{"formula": "rhombohedral Cd4SnS4Se(11-20) surface", "sg": "R3m, no. 160", "case": "slab thickness = 7.8 Å", "xc": "r2SCAN", "calculated band-gap energy [eV]": 0.82}
{"formula": "Ca2PdPt3Al4", "sg": "P-4m2", "xc": "r2SCAN", "formation enthalpy [eV/atom]": -1.05}